We ran GGA-PBEsol on La1 O14 Ta2 Y5 [C2/m] and found that its unit-cell volume (44 atoms) is 578.2 Å³.